Calculated properties

r2SCAN meta-GGA gives tetragonal LaMnGa₆ (space group P4/mmm) a hyperbolic spectral bandwidth Δ(ħω) of 0.00 eV and a mean interband ε″ (800–2500 nm) of 42.